DFT results

Q: What does r²SCAN give for CaScP in I4/mmm?
A: The Sc 3d orbital occupancy per atom is 2.0, the occupied Sc 3d band center relative to the Fermi level is -1.81 eV, the P 3p orbital occupancy per atom is 4.6 and the occupied P 3p band center relative to the Fermi level is -3.54 eV.

Q: What does r²SCAN give for a configurationally random alloy of Cu₂ZnGeS₃Se in I-42m?
A: The V/N is 19.3 Å³/atom.

Q: What does r2SCAN+U shifted to the HSE06 gap give for orthorhombic Fe₂CrO₅ in Cmcm?
A: The calculated absorption onset relative to the band gap is 0.05 eV, the lowest photon energy with direct absorption coefficient α_dir ≥ 10 μm⁻¹ is 2.26 eV, the direct optical absorption coefficient α at λ = 589 nm is 0.00 per μm and the ideal PCE at 0.5 μm absorber thickness (direct transitions only) is 18.3 %.

Q: What does r²SCAN give for NaAu(IO3)4 in P1?
A: The elastic constant C24 is -3.4 GPa, the elastic constant C25 is 0.6 GPa, the elastic constant C26 is -4.8 GPa, the elastic constant C34 is 2.3 GPa, the elastic constant C35 is 0.2 GPa and the elastic constant C36 is -2.1 GPa.

Q: What does PET-MAD-S 1.6 (machine-learned potential) give for Ca3SiO in Imma (-3.6% uniaxial strain along [010], other dimensions held)?
A: The softest optical mode frequency at q = 0 (negative if unstable) is 19.74 1/cm.

Task: estimate the HSE result for the (010) orthorhombic chromium pentafluoride surface in Pbcm (outermost layer half a layer of F, subsurface F, from the bulk band edges).
Answer: valence band maximum below the vacuum level 11.08 eV

Task: estimate the r2SCAN+rVV10 result for monoclinic Cs₂U₃S₈ in C2/m.
Answer: principal EFG component Vzz at the Cs site -7.79 ×10²¹ V/m², ηQ(Cs) 0.24, abs(CQ) for Cs 0.646 MHz and frequency of the uppermost Cs NQR line 0.138 MHz

Task: estimate the r²SCAN result for α-Na2PtO3 in C2/c (at 300 K).
Answer: median speed of the phonons responsible for heat conduction along the hardest heat-flow direction 1.7 km s⁻¹ and median lifetime of heat-carrying phonons along the direction of lowest thermal conductivity 16 ps